Ge (Fm-3m) by GFN1-xTB (tight binding) => conventional cell volume 74.14 Å³, number of atoms in the cell 4
lithium aluminum hydride Li₂AlH₅ (P4/mmm, #123) by mBEEF => volume of the unit cell (Z = 1) 81.50 Å³
barium tantalum niobium oxide BaTaNbO₆ (P312, #149) by GGA-PBE => unit-cell volume (9 atoms) 143.6 Å³
magnesium lanthanum hafnium oxide MgLa₂HfO₆ (R3, #146) by GGA-PBEsol => unit cell volume (hexagonal axes) 388.3 Å³, number of formula units Z 3
C₁₁H₁₅N₅O₂ (P1̄, #2) by r²SCAN+rVV10 => conventional cell volume 561.7 Å³, number of formula units Z 2
FeVP₂S₆ (C2, #5) by rVV10 => cell volume 390.0 Å³, number of atoms in the cell 20
silver nickel osmium oxide AgNiOsO₄ (P2/m, #10) by r²SCAN+U => cell volume V (7 atoms) 98.28 Å³
BaLaNbO5 (P21/c) by r²SCAN => unit cell volume (32 atoms) 490.2 Å³, volume per atom 15.32 Å³
scandium gallium molybdenum oxide Sc₁₁Ga₂₀MoO₄₈ (F222, #22) by r²SCAN => volume of the conventional unit cell (Z = 4) 3408 Å³
MgHg4Se2Te3 (I-4m2) by r²SCAN+rVV10 => unit cell volume 642.5 Å³, number of atoms in the cell 20
PtCoO₂ delafossite by r²SCAN => volume of the conventional unit cell (hexagonal axes, 12 atoms) 122.8 Å³, volume per atom 10.23 Å³
zinc indium aluminum oxide Zn₄InAlO₇ (P6₃/mmc, #194) by MACE-MPA-0 (machine-learned potential) => unit cell volume (Z = 2) 312.5 Å³
zincblende BP by PBE+rVV10L => volume of the unit cell (Z = 4) 93.52 Å³, volume per atom 11.69 Å³
manganese iron germanide Mn₉Fe₁₁Ge₁₂ (C2/m, #12) by r²SCAN => unit cell volume 883.2 Å³, number of atoms in the cell 64
cesium gold oxide CsAuO₂ (Cmcm, #63) by r²SCAN => unit cell volume (Z = 4) 394.9 Å³
Pd8InAl2 (C2/m) by r²SCAN => unit cell volume (22 atoms) 332.0 Å³, volume per atom 15.09 Å³
full-Heusler Ru₂TiSi by MS-PBEl => unit-cell volume 212.5 Å³, number of formula units Z 4
C₃H₄N₆O (P2₁/c, #14) by r²SCAN+rVV10 => unit cell volume (56 atoms) 530.9 Å³
YHfN2 (R-3m) by r²SCAN => cell volume (hexagonal axes) 154.5 Å³, number of atoms in the cell 12
TiNb3Mo5 (Imm2) by r²SCAN => cell volume (18 atoms) 295.5 Å³, volume per atom 16.42 Å³
Ta-Mo-Bi compound Ta₇Mo₂Bi (P4/nmm, #129) by r²SCAN+rVV10 => unit-cell volume (20 atoms) 371.4 Å³
barium palladium antimonide Ba₄PdSb₂ (I4̄2d, #122) by r²SCAN => unit cell volume 1107 Å³, number of atoms in the cell 28
bismuth gallium niobium oxide BiGa₃Nb₁₂O₃₆ (Cm, #8) by r²SCANh => cell volume (Z = 2) 1290 Å³
Ca-Ir-In compound CaIrIn (Pnma, #62) by r²SCAN => cell volume 261.8 Å³, number of formula units Z 4